Computed values

Calculations on Zn–Sn–Al–O glass (25.4 at.% Zn, 13.6 at.% Sn, 3.4 at.% Al and 57.6 at.% O) with r2SCAN+rVV10 (remark: a learned potential made the glass) yield a harmonic specific heat at 500 K of 0.524 kJ/(kg K) and a harmonic specific heat at 600 K of 0.540 kJ/(kg K).